DFT results

Nb₂W (space group No. 139) by PET-OMat-S (machine-learned potential) → unit cell volume (6 atoms) 105.0 Å³, volume per atom 17.51 Å³
Ba₃Mg₂ (space group No. 123) by r²SCAN+SOC → unit cell volume (Z = 2) 470.0 Å³
FeCo₄Pt₆Zn (space group No. 25) by PBEsol → unit cell volume 158.6 Å³, number of formula units Z 1
MgVF₆ (space group No. 2) by r²SCAN+U → unit cell volume 99.92 Å³, number of atoms in the cell 8, volume per atom 12.49 Å³
BeVO₂(PO₄) (space group No. 1) by LDA → unit cell volume 108.7 Å³, number of atoms in the cell 9, volume per atom 12.08 Å³
TlCrCl₃ (space group No. 15) by r2SCAN → unit cell volume (Z = 4) 520.8 Å³
ThVB₄ (space group No. 65) by r2SCAN → unit cell volume (24 atoms) 262.9 Å³
Sr₂GaSbO₆ (space group No. 148) by HSE06 → unit cell volume (hexagonal axes) 364.8 Å³, number of formula units Z 3, volume per atom 12.16 Å³
TiNi₃SiGe (space group No. 187) by r2SCAN → unit cell volume (Z = 1) 74.64 Å³, volume per atom 12.44 Å³
CdInAlO4 (space group Imma) by r²SCAN+D3(BJ)-ATM → unit cell volume (Z = 4) 336.2 Å³
YPt2 (space group Fd-3m) by PBEsol → unit cell volume 438.2 Å³, number of atoms in the cell 24
Zn₂HfZrO₆ (space group No. 225) by PBEsol → unit cell volume 533.7 Å³, number of formula units Z 4
Re₃Fe₃Pt₂ (space group No. 38) by PET-OMat-S (machine-learned potential) → unit cell volume 219.6 Å³, number of atoms in the cell 16, volume per atom 13.72 Å³
Sc₅Ru (space group No. 2) by PET-OMat-S (machine-learned potential) → unit cell volume 132.7 Å³, number of atoms in the cell 6, volume per atom 22.12 Å³
RbAlS₂ (space group No. 84) by HSE06 → unit cell volume (8 atoms) 313.2 Å³
Sr₂Al₂O₅ (space group No. 12) by PET-OMat-S (machine-learned potential) → unit cell volume 237.0 Å³, number of atoms in the cell 18
MgCu₂SiSeTe₃ (space group No. 8) by PBEsol → unit cell volume 412.0 Å³, number of atoms in the cell 16
SrRhGa (space group No. 129) by r2SCAN → unit cell volume (Z = 2) 143.5 Å³, volume per atom 23.92 Å³
Cs₄RbKP₂ (space group No. 187) by LDA → unit cell volume 298.2 Å³, number of formula units Z 1
TiW₂CN₂ (space group No. 156) by AM05 → unit cell volume (6 atoms) 59.92 Å³
Fe₁₃Co₂ (space group No. 12) by r2SCAN → unit cell volume 347.4 Å³, number of formula units Z 2
NaTi₉Ta₄NS₂₅ (space group No. 143) by r2SCAN → unit cell volume 888.8 Å³, number of atoms in the cell 40
ScMnPt₂ (space group No. 123) by r2SCAN → unit cell volume 63.72 Å³, number of atoms in the cell 4, volume per atom 15.93 Å³
Zr₂BeSi₂As₂ (space group No. 115) by PBEsol → unit cell volume (7 atoms) 116.1 Å³